DFT results

Formula & Case & measured & Theory & Binding energy of the first direct exciton [eV] & E$_{opt}$ (first bright exciton) [eV] & n(589 nm) with excitonic effects \\
\hline
bromellite (BeO) & pressure: 6 GPa & BeO (P63mc) at ambient pressure: refractive index 1.73; BeO (wurtzite, P63mc) at ambient pressure: exciton binding energy 175 meV, or 0.175 eV & HSE06+BSE & 0.675 & 9.145 & 1.789 \\